compound, symmetry, theory, n-type doping limit (E_CBM − E_F) [eV]
orthorhombic NaCuZrSe3, "Pnma, #62", "the study of doping limits (r2SCAN+rVV10, against HSE06's band edges)", -0.03